| crystal | space group | functional | electric field gradient V_zz at H [×10²¹ V/m²] | H quadrupolar asymmetry parameter η_Q | H quadrupolar coupling magnitude [MHz] | H NQR frequency ν_NQR (highest line) [MHz] | electric field gradient V_zz at I [×10²¹ V/m²] | I quadrupolar asymmetry parameter η_Q |
|---|---|---|---|---|---|---|---|---|
| Fr₃HI₂ | P3̄m1, #164 | r²SCAN+rVV10 | -0.029 | 0.00 | 0.0020 | 0.0015 | 3.54 | 0.00 |